Task: estimate the BLYP result for 2H-YCuO2 (P63/mmc).
Answer: average volume per atom 16.1 Å³ per atom

Q: What does TM give for the barium niobium boride BaNbB4 (P6/mmm)?
A: The average volume per atom is 11.6 Å³ per atom.

Task: estimate the HISS+SOC result for Li2TlAsO4 (I-42m).
Answer: average volume per atom 13.3 Å³ per atom

Q: What does r2SCAN give for the sodium manganese aluminum oxide NaMnAlO4 (Pmmn)?
A: The average volume per atom is 11.0 Å³ per atom.